[r²SCAN] PrAg7O12 (space group Im-3): unit cell volume (40 atoms) = 484.0 Å³
[HSE] Sr3In3Ge2TaO14 (space group P321, No. 150): unit cell volume (23 atoms) = 343.1 Å³, volume per atom = 14.92 Å³
[r²SCAN] cubic PbHfO3: unit cell volume = 69.86 Å³, number of atoms in the cell = 5
[GGA-PBEsol] TiHf3O8 (space group Cmmm, No. 65): unit cell volume = 284.0 Å³, number of formula units Z = 2
[r²SCAN+D4] GaAl2Sb3 (space group P6_3mc, No. 186): unit cell volume = 348.0 Å³, number of atoms in the cell = 12, volume per atom = 29.00 Å³
[r²SCAN] MnP-type IrSi: unit cell volume (8 atoms) = 113.0 Å³, volume per atom = 14.12 Å³
[MACE-MPA-0 (machine-learned potential)] LaSnSbO6 (space group P312, No. 149): unit cell volume (9 atoms) = 131.5 Å³, volume per atom = 14.61 Å³
[r²SCAN] ZrVS2 (space group Pmma): unit cell volume = 133.2 Å³, number of atoms in the cell = 8, volume per atom = 16.65 Å³
[GGA-PBEsol] AuAg2Cu3 (space group Fmm2, No. 42): unit cell volume = 367.5 Å³, number of formula units Z = 4
[r²SCAN] Mn2Ir9Zn (space group P4/mmm, No. 123): unit cell volume = 167.5 Å³, number of formula units Z = 1
[r²SCAN] Mg3NbO5 (space group P1, No. 1): unit cell volume = 551.3 Å³, number of formula units Z = 6
[r²SCAN] YNi3 (space group R3m, No. 160): unit cell volume (hexagonal axes) = 508.3 Å³, number of atoms in the cell = 36
[MACE-MPA-0 (machine-learned potential)] BeCu3S4 (space group P-43m): unit cell volume (Z = 1) = 137.3 Å³, volume per atom = 17.16 Å³
[r²SCAN+U] RbTlFe2O4 (space group R-3): unit cell volume (hexagonal axes, 48 atoms) = 793.4 Å³
[GGA-PBEsol] In3BN2P2 (space group P3m1, No. 156): unit cell volume (8 atoms) = 133.9 Å³
[r²SCAN+rVV10] Ba6Ca2As2Te5 (space group R-3m, No. 166): unit cell volume (hexagonal axes) = 1780 Å³, number of atoms in the cell = 45
[WC] Cs2LiSbBr6 (space group Fm-3m): unit cell volume (Z = 4) = 1343 Å³
[GGA-PBEsol] rock-salt YN (space group Fm-3m): unit cell volume (8 atoms) = 114.6 Å³, volume per atom = 14.32 Å³
[rVV10] C15 HfV2 (space group Fd-3m): unit cell volume (24 atoms) = 396.2 Å³, volume per atom = 16.51 Å³
[SevenNet-0 (machine-learned potential)] Zr2NSe (space group P4/mmm, No. 123): unit cell volume (4 atoms) = 65.29 Å³
[r²SCAN+rVV10+SOC] Cs2HgGeSe4 (space group I-42m, No. 121): unit cell volume (Z = 2) = 509.8 Å³
[r²SCAN+rVV10] ScIn3S6 (space group I4_1md, No. 109): unit cell volume (Z = 8) = 1872 Å³, volume per atom = 23.40 Å³
[r²SCAN] ZnGa2O4 (space group Imma, No. 74): unit cell volume (Z = 4) = 287.2 Å³
[r²SCAN+rVV10] Pt2SiS4 (space group P4/nmm, No. 129): unit cell volume (14 atoms) = 311.6 Å³
[r²SCAN] Sr2Pd4As3Sb (space group P-4m2, No. 115): unit cell volume = 208.4 Å³, number of formula units Z = 1, volume per atom = 20.84 Å³
[r²SCAN] diamond cubic Si (space group Fd-3m): unit cell volume = 161.0 Å³, number of atoms in the cell = 8, volume per atom = 20.12 Å³
[HISS] ZrTiV4Mo6 (space group C2/m, No. 12): unit cell volume (24 atoms) = 360.2 Å³
[GFN1-xTB (tight binding)] ZrS2 (space group P4_2/nmc, No. 137): unit cell volume = 125.8 Å³, number of atoms in the cell = 6
[GGA-PBEsol] MnCoNi6 (space group P4/mmm, No. 123): unit cell volume = 85.08 Å³, number of atoms in the cell = 8
[PET-MAD-S 1.6 (machine-learned potential)] In4NAs2Bi (space group P3m1, No. 156): unit cell volume = 215.4 Å³, number of formula units Z = 1
[MACE-MPA-0 (machine-learned potential)] CoNi2TeO6 (space group R3, No. 146): unit cell volume (hexagonal axes, Z = 3) = 328.5 Å³
[GGA-PBEsol] ScTaO4 (space group Cmmm, No. 65): unit cell volume (Z = 2) = 142.0 Å³